{"compound": "GeO₂(110) [P4₂/mnm] deposited on CdSiAs₂(101) [I4̄2d]", "method": "r2SCAN+rVV10 with HSE06 band edges", "valence offset (film less substrate) [eV]": -3.18, "conduction offset (film less substrate) [eV]": -0.88}
{"compound": "Ca₂InSi", "space_group": "Amm2", "method": "DFT (r2SCAN)", "field gradient Vzz (In) [×10²¹ V/m²]": -5.81, "field gradient's asymmetry (In)": 0.33, "quadrupole coupling size (In) [MHz]": 108, "highest NQR line (In) [MHz]": 17.9, "field gradient Vzz (Si) [×10²¹ V/m²]": -1.29, "field gradient's asymmetry (Si)": 0.97}
{"compound": "B₅IMg₈N₁₀", "space_group": "Imma", "method": "DFT (r2SCAN)", "distance to the next valence band [eV]": 0.00}
{"compound": "MoV₆W₃", "space_group": "Amm2", "method": "PET-MAD-S 1.6 (machine-learned potential)", "lowest optical phonon at the zone centre (negative if imaginary) [cm⁻¹]": 92.13}
{"compound": "AgF₆FeK₂", "space_group": "R3̄", "method": "r2SCAN+U", "magnetic moment [μB per atom]": 0.00}
{"compound": "CNTa₂", "space_group": "Cmc2₁", "system": "neutral C antisite on the N site (CN), 32-atom host supercell", "method": "r2SCAN-L", "density of states within about 0.4 eV of the Fermi level [states/eV per atom]": 0.559}
{"compound": "HfN₃Sc₂", "space_group": "P3̄m1", "method": "PET-OMat-S (machine-learned potential)", "shear modulus (Hill average) [GPa]": 161.8, "Young's modulus (Hill average) [GPa]": 387.8, "elastic constant C11 [GPa]": 435.8, "elastic constant C12 [GPa]": 106.7, "elastic constant C13 [GPa]": 105.9, "elastic constant C33 [GPa]": 422.8}
{"compound": "MgMn₂S₄", "space_group": "Imma", "method": "DFT (r2SCAN)", "field gradient Vzz (Mg) [×10²¹ V/m²]": -0.32, "field gradient's asymmetry (Mg)": 0.31, "quadrupole coupling size (Mg) [MHz]": 1.56, "highest NQR line (Mg) [MHz]": 0.458}